| formula | symmetry | system | theory | computed energy band gap [eV] |
|---|---|---|---|---|
| orthorhombic BaSeS | Cmcm, no. 63 | isolated sheet, 1-layer slab | HSEsol | 2.21 |